Within HSE06 with spin–orbit coupling, n-type carriers in ordered Sr0.5Ca0.5O2 (C2/m) is found to have a maximum PF/τ at 300 K of 24 ×10¹⁰ W/(m K² s), a maximum PF/τ at 600 K of 53 ×10¹⁰ W/(m K² s) and a maximum PF/τ at 900 K of 81 ×10¹⁰ W/(m K² s).
Pb2Cd2S3Te (Pm) (+4.5% strain applied along the [010] axis) was studied in LDA, where its ΔE vs. the undeformed cell equals 6.327 meV atom⁻¹ and its uniaxial stress σ (positive in tension) equals 1.572 GPa.
AgPuO4 (Cmmm) was studied in r2SCAN, where its net magnetic moment μ equals 0.00 μB/atom.
YO (Fddd) was studied in r2SCAN, where its elastic stiffness C44 equals 35.1 GPa, its elastic stiffness C55 equals 45.8 GPa and its elastic stiffness C66 equals 54.4 GPa.
Within r2SCAN with spin–orbit coupling, LaCrSi2 (Cmcm) is found to have an orbital moment μL of La for b-axis magnetisation of 0.000 Bohr magnetons.
V2Fe3Al3 (Immm) was studied in r2SCAN with spin–orbit coupling, where its V orbital moment for magnetization along the a axis equals -0.010 Bohr magnetons.
Within r2SCAN, In3PO4 (P6_3) is found to have a largest linear electro-optic coefficient of 6.62 pm/V, a (n³r)_max of 133 pm/V and a highest n³r normalized by the relative permittivity in the field direction of 6.80 pm/V.
Sc2NiIr3 (R-3m) was studied in r2SCAN, where its shortest Ni–Ir distance equals 2.49 Å and its shortest Sc–Ir distance equals 2.89 Å.
Within r2SCAN+U+rVV10, Mn3Ga2Br8 (C2/m) is found to have an E_hull of 79 meV atom⁻¹ and a volumetric mass density of 4.08 g/cm³.
Within r2SCAN+rVV10, BaPd(010)/TaSe3(001) is found to have an interfacial work of separation of 1.22 J/m2, a shortest interatomic distance across the interface of 2.74 Å and a contact potential Vc of -3.43 eV.
AlAsTe (Pca2_1) (600 K) was studied in r2SCAN, where its median mean free path of heat-carrying phonons equals 18 nm, its median group velocity of heat-carrying phonons equals 2.4 km s⁻¹ and its median lifetime of the phonons responsible for heat conduction equals 8.1 ps.
The 119Sn Mössbauer spectrum of Y2Zn2Sn (P4/mbm) was studied in r2SCAN, where its isomeric shift of Sn referred to CaSnO3 or SnO2 equals 1.67 mm/s, its QS(Sn) equals 0.68 mm/s, its principal EFG component Vzz at the Sn site equals -8.22 ×10²¹ V/m² and its tin electric field gradient (EFG) asymmetry parameter equals 0.00.
Li3NbO4 (P2/c) was studied in r2SCAN with spin–orbit coupling, where its spin-orbit-induced spin splitting in the valence band equals 0.00 meV, its linear-in-k valence-band spin-splitting parameter equals 0.00 eV Å, its spin-orbit-induced spin splitting in the conduction band equals 0.00 meV and its linear spin-splitting coefficient of the conduction band equals 0.00 eV Å.
Within r2SCAN, SrPd3S4 (Pm-3n) is found to have an average Bader volume of Sr of 16.0 Å³, an average Bader volume of Pd of 18.6 Å³ and an average Bader volume of S of 20.4 Å³.
Within r2SCAN, the (101) surface of MnP-type PtGe (Pnma) (ending in Ge over Ge and 2 Pt) is found to have an electron work function of 5.02 eV.
Within r2SCAN, Ti7SiN8 (Fm-3m) (remark: metallic, and in good metals electrons carry most of the heat) is found to have an electronic heat conductivity λe at 300 K by the Wiedemann–Franz–Lorenz law of 21 W/m-K, a bulk modulus divided by modulus of rigidity of 1.64, a compressional wave velocity of 9.94 km s⁻¹, a transverse acoustic velocity of 5.76 km s⁻¹, a mean sound speed of 6.40 km s⁻¹, a Debye temperature of 906 K and a glass limit of κ_lat of 2.7 W/m-K.
A V_O center in alpha-PtO2 (P6_3mc) (Wyck. 2a, frac. coords. 0 0 0.11) was studied in r2SCAN+rVV10 with HSE06 band edges, where its (0/−) charge transition level above the VBM equals 2.29 eV, its (0/−) charge transition level below the CBM equals 0.75 eV, its (−/2−) charge transition level above the VBM equals 2.90 eV and its (−/2−) charge transition level below the CBM equals 0.15 eV.
Within HSE06, NaNiAsO4 (R-3) is found to have a largest sphere-integrated Ni moment magnitude of 1.72 Bohr magnetons.
GeSiON2 (P2_1) was studied in r2SCAN, where its Ge 4s orbital occupancy per atom equals 0.7, its mean energy of the filled germanium 4s states measured from the valence band edge equals -9.70 eV, its Ge 4p orbital occupancy per atom equals 1.1, its mean energy of the filled germanium 4p states measured from the valence band edge equals -4.59 eV, its Si 3p orbital occupancy per atom equals 1.0 and its mean energy of the filled silicon 3p states measured from the valence band edge equals -4.66 eV.
Ba2HfTiN4 (P4mm) was studied in r2SCAN, where its highest lattice vibrational frequency equals 825 1/cm, its highest Γ-point LO phonon wavenumber equals 825 1/cm, its average phonon wavenumber equals 305 1/cm, its TD derived from the average phonon frequency equals 585 K, its largest gap in the phonon spectrum equals 25 1/cm and its zero-point vibrational energy equals 56.7 meV atom⁻¹.
Within PET-MAD-S 1.6+D3(BJ) (machine-learned potential), BClBrI (P2_1/m) is found to have a ΔEf of -0.77 eV per atom.
CaBiO3 (R3) was studied in r2SCAN, where its average Bader volume of Ca equals 12.2 Å³, its average Bader volume of Bi equals 15.9 Å³ and its average Bader volume of O equals 15.4 Å³.
Within r2SCAN, Bi4Ti3O12 (Pc) is found to have a shortest Ti–O distance of 1.75 Å and a shortest Bi–O distance of 2.19 Å.
Ga2SeS2 (Cc) was studied in HSE06, where its computed band gap equals 2.72 eV.
Within r2SCAN with HSE06 band edges, a N_O center in La2MgNiO6 (R-3) is found to have a (2+/+) charge transition level above the VBM of 1.28 eV, a (2+/+) charge transition level below the CBM of 1.40 eV, a (+/0) charge transition level above the VBM of 1.28 eV and a (+/0) charge transition level below the CBM of 1.39 eV.
Within r2SCAN, TiVRhIn (F-43m) is found to have a VBM offset between the two spin channels of 0.60 eV and a CBM offset between the two spin channels of 0.13 eV.
Rb2Cu3ZnF12 (R-3m) was studied in r2SCAN, where its average Bader charge of Rb equals 0.94 e, its average Bader charge of Cu equals 1.67 e, its average Bader charge of Zn equals 1.55 e and its average Bader charge of F equals -0.70 e.
CaCuVO4(OH) (P2_12_12_1) was studied in r2SCAN, where its volumetric mass density equals 3.92 g/cm³, its signed distance to the hull of all other phases (positive above) equals -16 meV atom⁻¹ and its E_coh equals 5.23 eV per atom. Experimentally, it has a density of 3.75 g/cm³ (tangeite, measured specific gravity).
Within r2SCAN with spin–orbit coupling, hole carriers in Sr2CaO3 (P-3m1) is found to have an absolute Seebeck coefficient S(T = 600 K) at doping level N = 1e+18 cm⁻³ of 801 uV/K, an absolute Seebeck coefficient S(T = 600 K) at doping level N = 1e+19 cm⁻³ of 603 uV/K, an absolute Seebeck coefficient S(T = 600 K) at doping level N = 1e+20 cm⁻³ of 407 uV/K and an absolute Seebeck coefficient S(T = 600 K) at doping level N = 1e+21 cm⁻³ of 225 uV/K.
GaRhSe3 (Pnma) was studied in r2SCAN+rVV10, where its √⟨u_a²⟩ of Ga at 298 K equals 0.112 Å, its square root of the b-axis mean-square displacement of Ga at 298 K equals 0.097 Å, its square root of the c-axis mean-square displacement (MSD) of Ga at 298 K equals 0.109 Å, its √⟨u_a²⟩ of Rh at 298 K equals 0.082 Å, its square root of the b-axis mean-square displacement of Rh at 298 K equals 0.072 Å and its square root of the c-axis mean-square displacement (MSD) of Rh at 298 K equals 0.084 Å.
Within r2SCAN, Ba3Pd4In4 (I-43m) is found to have an intraband plasma frequency of 2.72 eV, an rms band velocity at the Fermi level of 4.02 ×10⁵ m/s and a ρλ of 28.8 ×10⁻¹⁶ Ω m².
LaPdBi2 (I4/mmm) was studied in r2SCAN+rVV10, where its cell volume per atom equals 27.0 Å³/atom.